DFT results

Q: What does r²SCAN+U give for monoclinic MnNb(PO4)2 [P2_1/m]?
A: The unit cell volume is 297.8 Å³, the number of atoms in the cell is 24 and the volume per atom is 12.41 Å³.

Task: estimate the PET-OMat-S (machine-learned potential) result for rhombohedral Lu3MoO6 [R-3].
Answer: unit cell volume (hexagonal axes) 817.1 Å³ and number of formula units Z 6

Task: estimate the SOGGA11 result for monoclinic Ag2Sb [C2/c].
Answer: unit cell volume (Z = 4) 259.7 Å³

Q: What does r²SCAN+D4 give for beta-tellurium(VI) oxide?
A: The unit cell volume (hexagonal axes, Z = 6) is 272.2 Å³.

Q: What does PET-OMat-S (machine-learned potential) give for SnGe4S5 [R3m]?
A: The unit cell volume (hexagonal axes) is 658.4 Å³ and the number of atoms in the cell is 30.

Q: What does DFT-r2SCAN give for monoclinic MnFe2H [Cm]?
A: The unit cell volume is 157.8 Å³ and the number of formula units Z is 4.

Q: What does PET-MAD-S 1.6 (machine-learned potential) give for In3GaAs4 [Pm]?
A: The unit cell volume is 431.6 Å³, the number of formula units Z is 2 and the volume per atom is 26.98 Å³.

Task: estimate the DFT-PBEsol result for trigonal CoAu4Cu3 [P3m1].
Answer: unit cell volume 115.4 Å³, number of atoms in the cell 8 and volume per atom 14.42 Å³

Task: estimate the r²SCAN+rVV10 result for tetragonal CsCd4P3 [P4/mmm].
Answer: unit cell volume 205.2 Å³ and number of atoms in the cell 8

Q: What does vdW-DF2 give for rhombohedral Cd3MgSeTe3 [R3m]?
A: The unit cell volume (hexagonal axes) is 877.8 Å³ and the number of atoms in the cell is 24.

Q: What does r²SCAN+rVV10 give for orthorhombic Cs2Na2SiSe4 [Ibam]?
A: The unit cell volume (Z = 4) is 1152 Å³ and the volume per atom is 31.99 Å³.

Task: estimate the r²SCAN+rVV10 result for monoclinic Ge2RuI6 [C2/m].
Answer: unit cell volume 1207 Å³ and number of formula units Z 4

Q: What does rev-vdW-DF2 give for trigonal Sn3Pt2Se10 [P-3m1]?
A: The unit cell volume is 357.3 Å³, the number of formula units Z is 1 and the volume per atom is 23.82 Å³.

Q: What does HSEsol give for tetragonal BaCdSbF [P4/nmm]?
A: The unit cell volume is 200.5 Å³, the number of atoms in the cell is 8 and the volume per atom is 25.06 Å³.

Q: What does HSE12s give for orthorhombic V2Zn5Fe [C222] (remark: doubtful: the cell isn't fully relaxed)?
A: The unit cell volume (Z = 2) is 248.5 Å³ and the volume per atom is 15.53 Å³.

Task: estimate the DFT-PBEsol result for Pb7SnS6Se2 [P2/m].
Answer: unit cell volume (Z = 1) 417.6 Å³ and volume per atom 26.10 Å³

Task: estimate the DFT-r2SCAN result for trigonal CrNbI6 [P-31m].
Answer: unit cell volume (Z = 1) 315.6 Å³ and volume per atom 39.45 Å³

Task: estimate the DFT-r2SCAN result for tetragonal Pd4GeSi [P4/mmm].
Answer: unit cell volume 95.55 Å³ and number of atoms in the cell 6

Task: estimate the DFT-r2SCAN result for rutile-type magnesium dihydride.
Answer: unit cell volume (6 atoms) 60.24 Å³ and volume per atom 10.04 Å³

Task: estimate the DFT (LDA) result for trigonal Pd2AuIn3 [P-3m1].
Answer: unit cell volume 104.9 Å³ and number of atoms in the cell 6

Task: estimate the DFT-r2SCAN result for trigonal Mo3NH3 [P-3m1].
Answer: unit cell volume 123.6 Å³ and number of atoms in the cell 14

Q: What does DFT-r2SCAN give for hexagonal In2PbP2 [P6_3/mmc]?
A: The unit cell volume is 259.8 Å³ and the number of atoms in the cell is 10.

Task: estimate the DFT-PBEsol result for rhombohedral MgYAu4Zn2 [R-3m].
Answer: unit cell volume (hexagonal axes) 428.4 Å³, number of atoms in the cell 24 and volume per atom 17.85 Å³

Task: estimate the DFT-PBE result for K2BrI [P4/mmm].
Answer: unit cell volume 148.1 Å³, number of atoms in the cell 4 and volume per atom 37.03 Å³

Task: estimate the r²SCAN+U result for Rb3CrTeF5 [C2/m].
Answer: unit cell volume (Z = 4) 1005 Å³

Q: What does DFT-PBE give for orthorhombic TiMoCo2Si2 [Pmc2_1]?
A: The unit cell volume is 152.8 Å³ and the number of formula units Z is 2.

Task: estimate the DFT-PBEsol result for IrRh6Zn [P4/mmm].
Answer: unit cell volume 108.4 Å³, number of atoms in the cell 8 and volume per atom 13.55 Å³

Task: estimate the DFT-r2SCAN result for rutile-type cobalt difluoride.
Answer: unit cell volume (Z = 2) 69.24 Å³

Q: What does DFT-PBEsol give for orthorhombic CuAlSSe [I2_12_12_1]?
A: The unit cell volume is 313.4 Å³ and the number of formula units Z is 4.

Q: What does r²SCAN+rVV10 give for tetragonal RbCuWTe4 [I-4]?
A: The unit cell volume is 463.3 Å³, the number of atoms in the cell is 14 and the volume per atom is 33.09 Å³.

Task: estimate the DFT-r2SCAN result for hexagonal Ni2NbSi [P6_3/mmc].
Answer: unit cell volume 300.0 Å³ and number of formula units Z 6

Q: What does DFT-HSE06 give for CdGa2Se2 [R-3m]?
A: The unit cell volume (hexagonal axes) is 432.7 Å³ and the number of formula units Z is 3.